Computed values

Task: estimate the r²SCAN result for Sc₄Pd₂Cu (space group R3̄m).
Answer: volume-normalised absorption cross-section of a small spherical particle in water over 400–700 nm 26 μm²/μm³ and volume-normalised absorption cross-section of a small spherical particle in water over 700–1350 nm 7.4 μm²/μm³

Task: estimate the r²SCAN result for Mo₂Co₃Si Laves phase.
Answer: volume-normalised absorption cross-section of a small spherical particle in water over 400–700 nm 8.8 μm²/μm³ and volume-normalised absorption cross-section of a small spherical particle in water over 700–1350 nm 3.2 μm²/μm³